indium aluminum nitride InAl7N8 [Cm, no. 8]
functional: DFT-r2SCAN
electron Fröhlich coupling constant: 0.667
polaronic binding energy of a conduction electron: 71 meV
electron effective mass including polaronic renormalisation: 0.34 m_e
Fröhlich coupling constant α for holes: 2.01
hole polaron binding energy: 216 meV
hole effective mass including the polaron correction: 3.9 m_e

niobium bromide NbBr4 [C2/m, no. 12]
functional: r²SCAN+rVV10 and r²SCAN
electron Fröhlich coupling constant: 2.00
polaronic binding energy of a conduction electron: 46 meV
electron effective mass including polaronic renormalisation: 2.8 m_e
Fröhlich coupling constant α for holes: 3.85
hole polaron binding energy: 92 meV

xenotime TmPO4
functional: DFT-r2SCAN
electron Fröhlich coupling constant: 2.15
polaronic binding energy of a conduction electron: 149 meV
electron effective mass including polaronic renormalisation: 0.77 m_e
Fröhlich coupling constant α for holes: 5.44
hole polaron binding energy: 405 meV
average LO phonon energy: 68 meV

strontium gallium aluminum selenide SrGaAlSe4 [P4/nbm, no. 125]
functional: r²SCAN+rVV10 and r²SCAN
electron Fröhlich coupling constant: 1.02
polaronic binding energy of a conduction electron: 28 meV
electron effective mass including polaronic renormalisation: 0.39 m_e
Fröhlich coupling constant α for holes: 1.60
hole polaron binding energy: 44 meV
hole effective mass including the polaron correction: 1.1 m_e

AgTaO2F2 [P21/m, no. 11]
functional: DFT-r2SCAN
electron Fröhlich coupling constant: 3.69
polaronic binding energy of a conduction electron: 173 meV
electron effective mass including polaronic renormalisation: 2.1 m_e
average LO phonon energy: 44 meV

Ca2HfO4 [Pbam]
functional: DFT-r2SCAN
electron Fröhlich coupling constant: 2.54
polaronic binding energy of a conduction electron: 182 meV
electron effective mass including polaronic renormalisation: 1.2 m_e
Fröhlich coupling constant α for holes: 5.12
hole polaron binding energy: 385 meV
average LO phonon energy: 69 meV

BaSrCu2S2F2 [P4mm, no. 99]
functional: DFT-r2SCAN
electron Fröhlich coupling constant: 2.01
polaronic binding energy of a conduction electron: 72 meV
electron effective mass including polaronic renormalisation: 0.83 m_e
Fröhlich coupling constant α for holes: 3.67
hole polaron binding energy: 135 meV
average LO phonon energy: 34 meV

BiCu3S3 [P212121]
functional: DFT-r2SCAN
electron Fröhlich coupling constant: 0.686
polaronic binding energy of a conduction electron: 14 meV
electron effective mass including polaronic renormalisation: 1.0 m_e
Fröhlich coupling constant α for holes: 0.788
hole polaron binding energy: 17 meV
hole effective mass including the polaron correction: 1.3 m_e

osmium telluride OsTe2 [Pnnm, no. 58]
functional: DFT-r2SCAN
electron Fröhlich coupling constant: 0.260
polaronic binding energy of a conduction electron: 6.8 meV
electron effective mass including polaronic renormalisation: 0.41 m_e
Fröhlich coupling constant α for holes: 0.294
hole polaron binding energy: 7.7 meV
hole effective mass including the polaron correction: 0.51 m_e

zinc-blende GeSi [F-43m]
functional: DFT-r2SCAN
electron Fröhlich coupling constant: 0.000
polaronic binding energy of a conduction electron: 0.023 meV
electron effective mass including polaronic renormalisation: 0.28 m_e
Fröhlich coupling constant α for holes: 0.000
hole polaron binding energy: 0.022 meV
hole effective mass including the polaron correction: 0.28 m_e

sodium sulfide NaS2 [I-42d, no. 122]
functional: DFT-r2SCAN
electron Fröhlich coupling constant: 3.96
polaronic binding energy of a conduction electron: 83 meV
electron effective mass including polaronic renormalisation: 3.9 m_e
Fröhlich coupling constant α for holes: 6.43
average LO phonon energy: 20 meV

LaOS [Cmce, no. 64]
functional: DFT-r2SCAN
electron Fröhlich coupling constant: 2.27
polaronic binding energy of a conduction electron: 108 meV
electron effective mass including polaronic renormalisation: 1.5 m_e
Fröhlich coupling constant α for holes: 2.44
hole polaron binding energy: 116 meV
hole effective mass including the polaron correction: 1.8 m_e

cesium hydride CsH [Cmcm, no. 63]
functional: r²SCAN+rVV10 and r²SCAN
electron Fröhlich coupling constant: 1.66
polaronic binding energy of a conduction electron: 152 meV
electron effective mass including polaronic renormalisation: 0.61 m_e
average LO phonon energy: 89 meV

Na3VO3S [R3c]
functional: DFT-r2SCAN
electron Fröhlich coupling constant: 6.98
Fröhlich coupling constant α for holes: 7.50
average LO phonon energy: 43 meV

HoPS [Pnma, no. 62]
functional: DFT-r2SCAN
electron Fröhlich coupling constant: 0.508
polaronic binding energy of a conduction electron: 15 meV
average LO phonon energy: 29 meV

Tl5Se2Br [I4/mcm, no. 140]
functional: r²SCAN+rVV10 and r²SCAN
electron Fröhlich coupling constant: 0.913
polaronic binding energy of a conduction electron: 13 meV
electron effective mass including polaronic renormalisation: 0.27 m_e
Fröhlich coupling constant α for holes: 0.947
hole polaron binding energy: 14 meV
hole effective mass including the polaron correction: 0.28 m_e

NaSO2 [P2/c, no. 13]
functional: DFT-r2SCAN
electron Fröhlich coupling constant: 7.47
Fröhlich coupling constant α for holes: 7.09
average LO phonon energy: 36 meV

ZnB4O7 [Cmcm, no. 63]
functional: DFT-r2SCAN
electron Fröhlich coupling constant: 1.90
polaronic binding energy of a conduction electron: 207 meV
electron effective mass including polaronic renormalisation: 0.98 m_e
Fröhlich coupling constant α for holes: 2.87
hole polaron binding energy: 316 meV
hole effective mass including the polaron correction: 2.8 m_e

barium lanthanum copper selenide BaLaCuSe3 [Pnma, no. 62]
functional: r²SCAN+rVV10 and r²SCAN
electron Fröhlich coupling constant: 1.60
polaronic binding energy of a conduction electron: 36 meV
electron effective mass including polaronic renormalisation: 0.86 m_e
Fröhlich coupling constant α for holes: 1.95
hole polaron binding energy: 44 meV
hole effective mass including the polaron correction: 1.5 m_e

orthorhombic KCdF3 [Pnma, no. 62]
functional: DFT-r2SCAN
electron Fröhlich coupling constant: 4.57
polaronic binding energy of a conduction electron: 175 meV
electron effective mass including polaronic renormalisation: 1.6 m_e
average LO phonon energy: 36 meV

AgMgInF6 [P42nm]
functional: DFT-r2SCAN
electron Fröhlich coupling constant: 3.41
polaronic binding energy of a conduction electron: 162 meV
electron effective mass including polaronic renormalisation: 1.1 m_e
Fröhlich coupling constant α for holes: 13.3
average LO phonon energy: 45 meV

barium niobium oxide Ba2Nb2O7 [Cmc21, no. 36]
functional: DFT-r2SCAN
electron Fröhlich coupling constant: 4.47
polaronic binding energy of a conduction electron: 270 meV
average LO phonon energy: 59 meV

Ba4BiAsO [I4mm, no. 107]
functional: r²SCAN+rVV10 and r²SCAN
electron Fröhlich coupling constant: 1.16
polaronic binding energy of a conduction electron: 23 meV
electron effective mass including polaronic renormalisation: 0.31 m_e
Fröhlich coupling constant α for holes: 1.41
hole polaron binding energy: 28 meV
hole effective mass including the polaron correction: 0.48 m_e

niobium cobalt germanide NbCoGe [F-43m, no. 216]
functional: DFT-r2SCAN
electron Fröhlich coupling constant: 0.296
polaronic binding energy of a conduction electron: 13 meV
electron effective mass including polaronic renormalisation: 1.3 m_e
average LO phonon energy: 43 meV

rock-salt CdS [Fm-3m]
functional: DFT-r2SCAN
electron Fröhlich coupling constant: 0.930
polaronic binding energy of a conduction electron: 31 meV
electron effective mass including polaronic renormalisation: 0.27 m_e
average LO phonon energy: 33 meV

parawollastonite (CaSiO3) [P21/c, no. 14]
functional: DFT-r2SCAN
electron Fröhlich coupling constant: 2.36
polaronic binding energy of a conduction electron: 167 meV
electron effective mass including polaronic renormalisation: 0.80 m_e
average LO phonon energy: 68 meV

Zn(HSeO3)2·2H2O [P21/c]
functional: r²SCAN+rVV10 and r²SCAN
electron Fröhlich coupling constant: 4.46
polaronic binding energy of a conduction electron: 302 meV
average LO phonon energy: 64 meV

HgZn3S4 [Pmn21]
functional: DFT-r2SCAN
electron Fröhlich coupling constant: 0.616
polaronic binding energy of a conduction electron: 20 meV
electron effective mass including polaronic renormalisation: 0.19 m_e
Fröhlich coupling constant α for holes: 1.30
hole polaron binding energy: 43 meV
average LO phonon energy: 33 meV

triclinic BiNbO4
functional: DFT-r2SCAN
electron Fröhlich coupling constant: 2.61
polaronic binding energy of a conduction electron: 179 meV
Fröhlich coupling constant α for holes: 3.30
hole polaron binding energy: 231 meV
average LO phonon energy: 66 meV

HoAl3(BO3)4 [R32, no. 155]
functional: DFT-r2SCAN
electron Fröhlich coupling constant: 5.74
average LO phonon energy: 69 meV

bismuth sulfide BiS2 [C2/m, no. 12]
functional: r²SCAN+rVV10 and r²SCAN
electron Fröhlich coupling constant: 0.996
polaronic binding energy of a conduction electron: 25 meV
electron effective mass including polaronic renormalisation: 0.54 m_e
Fröhlich coupling constant α for holes: 0.931
hole polaron binding energy: 23 meV
hole effective mass including the polaron correction: 0.41 m_e

lanthanum titanium oxide La4Ti3O12 [R-3, no. 148]
functional: DFT-r2SCAN
electron Fröhlich coupling constant: 4.52
polaronic binding energy of a conduction electron: 337 meV
average LO phonon energy: 71 meV